O6PtRbW (Imma)
functional: HSE06
largest magnitude of the magnetisation integrated over one O-centred atomic sphere: 0.55 μB
largest magnitude of the magnetisation integrated over one Pt-centred atomic sphere: 0.33 μB

MgO5SrU (C2/c)
functional: r2SCAN shifted to the HSE06 gap
refractive index at 589 nm at 8° to the c axis: 1.90
b-axis refractive index at 589 nm: 1.91
refractive index at 589 nm nearly normal to the bc plane: 1.94

Mg2Ag6Zn3 (C2/m)
functional: r2SCAN
enthalpy of formation: -0.06 eV/atom

VZn3Zr4 (P4/mmm)
functional: r2SCAN
remark: metallic, and in good metals electrons carry most of the heat
ratio of bulk to shear moduli (K/G): 2.29
longitudinal sound velocity: 5.10 km/s
transverse wave speed cT: 2.68 km/s
Debye sound velocity vD: 3.00 km/s
characteristic Debye temperature Θ: 337 K
minimum phonon thermal conductivity: 0.83 W m-1 K-1

CuSiF6·4H2O (P21/c)
functional: r2SCAN+U+rVV10
energy above the convex hull: 0.0 meV per atom
mass density: 2.69 g/cm^3
observed: density 2.56 g/cm³

Ge (P4_32_12), electron carriers
functional: r2SCAN+SOC
remark: The undoped crystal's own electrons and holes change the coefficient by 10 μV/K or more up to 10¹⁸ per cm³ at 900 K, and the second set's often at heavier doping and lower temperature too. Those values hang on the gap, and on giving electrons and holes the same relaxation time. r2SCAN usually makes a gap too narrow. HSE06 gives these bands a gap of 0.93 eV
Seebeck coefficient at 300 K and a carrier concentration of 1e+18 cm⁻³: -330 μV K⁻¹
Seebeck coefficient at 300 K and a carrier concentration of 1e+19 cm⁻³: -151 μV K⁻¹
Seebeck coefficient at 300 K and a carrier concentration of 1e+20 cm⁻³: -63 μV K⁻¹
Seebeck coefficient at 300 K and a carrier concentration of 1e+21 cm⁻³: -62 μV K⁻¹

Ba3In9Pd2 (Immm)
functional: r2SCAN
shear elastic modulus: 26.2 GPa
E-modulus: 65.2 GPa
negative ratio of transverse to axial strain: 0.25
mass density: 7.13 g/cm^3
bulk modulus (K): 41.1 GPa
universal anisotropy factor AU: 0.28

Cd2Fe3O8 (C2)
functional: r2SCAN+U
Nv at 300 K: 3.6e+20 cm^-3
energy offset ΔE to the next same-spin valence band: 0.43 eV
energy separation between the spin-up and spin-down valence-band maxima: 0.02 eV

Na3Np3PuS8 (R-3m)
functional: r2SCAN
plasma frequency ωp: 0.96 eV
rms electron group velocity at EF: 1.22 ×10⁵ m/s
electrical resistivity times electron MFP: 77.1 ×10⁻¹⁶ Ω m²
lowest free-carrier plasma energy: 0.18 eV
largest intraband plasma frequency: 1.16 eV
figure of merit ρλ along the optimal transport axis: 52.4 ×10⁻¹⁶ Ω m²

Co8Si (I4/mmm)
functional: r2SCAN
mass density: 8.50 g/cm^3
crystal binding energy relative to isolated atoms: 4.75 eV/atom
N(EF): 0.61 per eV per atom

ordered ZnSe0.25S0.5Te0.25 (Cm), uniaxial strain ∥ [100]: +3.6%, transverse dimensions constant
functional: PBEsol
softest optical mode frequency at q = 0 (negative if unstable): 52.00 cm⁻¹

Fm-3m La(111) on Fm-3m CaF2(111)
functional: r2SCAN+rVV10
closest atomic contact across the interface: 2.60 Å
dipole-induced potential shift at the interface: 1.44 eV

Ga2MgSe2Te2 (C2), ε_biax = +2% in the (100) plane
functional: r2SCAN
softest optical mode frequency at q = 0 (negative if unstable): 62.94 cm⁻¹
direction-averaged optical dielectric constant: 6.701
orientationally averaged refractive index in the long-wavelength limit: 2.589

Ag3AsCl2F6 (C2/m)
functional: r2SCAN
energy above the convex hull: 1 meV per atom
crystal binding energy relative to isolated atoms: 3.21 eV/atom
mass density: 4.68 g/cm^3

CuS4ScTc (Imm2)
functional: r2SCAN
average volume per atom: 18.5 Å^3/atom

ordered K0.25Li0.75CuF3 (C2/m)
functional: HSE06
computed lowest direct bandgap: 4.53 eV